Calculated properties

r2SCAN with HSE06 band edges run on SrBe2N2 [I4/mcm, no. 140], N_{i} center finished: ε(1+/0) − E_v = 0.84 eV, E_c − ε(1+/0) = 2.23 eV, ε(0/1−) − E_v = 1.53 eV, E_c − ε(0/1−) = 1.53 eV
hybrid DFT (HSE06) run on MgZn2Se3 [Cc, no. 9], V_{Mg} center finished: ε(1−/2−) − E_v = 1.05 eV, E_c − ε(1−/2−) = 1.74 eV
r2SCAN with HSE06 band edges run on Ba4Zr3O10 [I4/mmm], Zr vacancy, site 4e at 0 0 0.14 (remark: further charges may be stable) finished: ε(0/2−) − E_v = 1.40 eV, E_c − ε(0/2−) = 3.29 eV, ε(3−/4−) − E_v = 1.88 eV, E_c − ε(3−/4−) = 2.80 eV
r2SCAN+rVV10 with HSE06 band edges run on AgInTe2 [I-42d], N on Te's site finished: ε(0/1−) − E_v = 0.03 eV, E_c − ε(0/1−) = 0.96 eV
DD-RSH-CAM run on Ba3(BO3)As [P6_3/mmc, no. 194], V_{O} center (remark: further charges may be stable) finished: ε(2+/1+) − E_v = 0.69 eV, E_c − ε(2+/1+) = 2.18 eV, ε(1+/0) − E_v = 1.28 eV, E_c − ε(1+/0) = 1.59 eV
r2SCAN with HSE06 band edges run on ilmenite-type ZnGeO3 [R-3], N on O's site finished: ε(0/1−) − E_v = 2.39 eV, E_c − ε(0/1−) = 2.03 eV
hybrid DFT (HSE06) run on amorphous Si33.33O66.67, F_{i} center, averaged over sites (remark: this method failed its lab check; a learned potential made the glass; HSE06 spreads holes too much in silica; the carrier often lies away from the defect) finished: ε(0/1−) − E_v = 2.64 eV, E_c − ε(0/1−) = 4.85 eV
r2SCAN with HSE06 band edges run on Ca2BiVO6 [Cmc2_1, no. 36], Li_{Ca} center (remark: further charges may be stable) finished: ε(1+/1−) − E_v = 0.53 eV, E_c − ε(1+/1−) = 3.67 eV
PBE0 run on zinc(II) oxide, Cu_{Zn}–Na_{Zn} pair finished: ε(0/1−) − E_v = 1.05 eV
r2SCAN with HSE06 band edges run on strontium chromate [I4_1/a, no. 88], V_{O} center (remark: further charges may be stable) finished: ε(2+/1+) − E_v = 2.21 eV, E_c − ε(2+/1+) = 1.64 eV
hybrid DFT (HSE06) run on double perovskite NaCa2IO6, Cl_{O} center, 4e site (0.26, 0.73, 0.43) finished: ε(1+/0) − E_v = 3.24 eV, E_c − ε(1+/0) = 1.65 eV, ε(0/1−) − E_v = 3.63 eV, E_c − ε(0/1−) = 1.26 eV
hybrid DFT (HSE06) run on LiNbO3-type magnesium metastannate, H_{i} center finished: ε(1+/0) − E_v = 4.10 eV, E_c − ε(1+/0) = 0.04 eV
r2SCAN+rVV10 with HSE06 band edges run on HgGa4Sb4Te [R3m, no. 160], O_{Sb} center, Wyckoff position 3a (0, 0, 0.05) (remark: further charges may be stable) finished: ε(1+/1−) − E_v = 0.06 eV, E_c − ε(1+/1−) = 0.51 eV
r2SCAN with HSE06 band edges run on half-Heusler zirconium nickel tin, N_{Sn} center (remark: further charges may be stable) finished: ε(1+/0) − E_v = 0.28 eV, E_c − ε(1+/0) = 0.30 eV
DD-RSH-CAM run on titania(B) [C2/m, no. 12], O_{i} center finished: ε(3+/2+) − E_v = 1.43 eV, E_c − ε(3+/2+) = 4.05 eV, ε(2+/1+) − E_v = 2.07 eV, E_c − ε(2+/1+) = 3.40 eV, ε(1+/0) − E_v = 2.65 eV, E_c − ε(1+/0) = 2.83 eV
r2SCAN with HSE06 band edges run on clinobarylite (BaBe2Si2O7), Be_{Si} center (remark: further charges may be stable) finished: ε(0/1−) − E_v = 2.19 eV, E_c − ε(0/1−) = 5.45 eV, ε(1−/2−) − E_v = 2.93 eV, E_c − ε(1−/2−) = 4.71 eV
hybrid DFT (HSE06) run on monoclinic HfO2 [P21/c], N on O's site next to interstitial Cu (remark: N_O–Cu_i(+5) may not be converged) finished: ε(5+/4+) − E_v = 0.87 eV, E_c − ε(5+/4+) = 4.82 eV
DFT (r2SCAN) run on wurtzite GaN [P63mc], B on Ga's site next to Li on Ga's site (remark: the host may rearrange around B_Ga–Li_Ga(+1)) finished: ε(1+/0) − E_v = -0.12 eV
r2SCAN with HSE06 band edges run on Sr3InRhO6 [R-3c, no. 167], La_{Sr} center (remark: further charges may be stable) finished: ε(1+/0) − E_v = 2.43 eV, E_c − ε(1+/0) = 0.89 eV
hybrid DFT (HSE06) run on CdInAsS [R3m, no. 160], N_{S} center finished: ε(0/1−) − E_v = 0.04 eV, E_c − ε(0/1−) = 0.88 eV
DD-RSH-CAM run on NiAs-type BaO [P63/mmc], C on O's site finished: ε(1−/2−) − E_v = 4.43 eV, E_c − ε(1−/2−) = 0.51 eV
hybrid DFT (HSE06) run on Sr2CaBN3 [P4/mmm], interstitial H finished: ε(1+/0) − E_v = 1.70 eV, E_c − ε(1+/0) = 0.00 eV
hybrid DFT (HSE06) run on BiInTeS2 [P2_1/m, no. 11], Pb_{Bi} center finished: ε(3+/1−) − E_v = 0.63 eV, E_c − ε(3+/1−) = 0.98 eV
r2SCAN with HSE06 band edges run on lanthanum copper oxysulfide [P4/nmm, no. 129], F_{O} center finished: ε(1+/0) − E_v = 2.87 eV, E_c − ε(1+/0) = 0.02 eV
hybrid DFT (HSE06) run on Sc3In3ZrSe8 [R-3m, no. 166], V_{In} center finished: ε(0/1−) − E_v = 0.00 eV, E_c − ε(0/1−) = 0.29 eV
r2SCAN with HSE06 band edges run on cubic ZIS, S_{In} center finished: ε(1+/0) − E_v = 1.12 eV, E_c − ε(1+/0) = 1.24 eV, ε(0/1−) − E_v = 1.79 eV, E_c − ε(0/1−) = 0.57 eV
hybrid DFT (HSE06) run on K2AuP [Cmcm], Sr on K's site finished: ε(1+/0) − E_v = 1.46 eV, E_c − ε(1+/0) = 0.04 eV
hybrid DFT (HSE06) run on amorphous Al25Si12.5O62.5, Nb_{Al} center, averaged over sites (remark: this method failed its lab check; a learned potential made the glass; HSE06 spreads holes too much in silica) finished: ε(1+/1−) − E_v = 4.13 eV, E_c − ε(1+/1−) = 1.60 eV
hybrid DFT (HSE06) run on Mg2ZnO3 [P-3m1, no. 164], Al_{Zn} center finished: ε(1+/0) − E_v = 4.94 eV, E_c − ε(1+/0) = 0.03 eV
hybrid DFT (HSE06) run on dicalcium aluminate [Fmmm, no. 69], N_{O} center, 16n position, fractional coordinates 0.22, 0, 0.11 finished: ε(1+/0) − E_v = 0.64 eV, E_c − ε(1+/0) = 4.51 eV, ε(0/1−) − E_v = 2.02 eV, E_c − ε(0/1−) = 3.13 eV
r2SCAN+rVV10 with HSE06 band edges run on CdBeTe2 [I-42d, no. 122], Co_{Cd} center finished: ε(0/1−) − E_v = 1.50 eV, E_c − ε(0/1−) = 1.24 eV
hybrid DFT (HSE06) run on Li3BN2 [P21/c], O on N's site, site 4e at 0.49 0.2 0.13 finished: ε(1+/0) − E_v = 3.40 eV, E_c − ε(1+/0) = 1.30 eV, ε(0/1−) − E_v = 3.55 eV, E_c − ε(0/1−) = 1.15 eV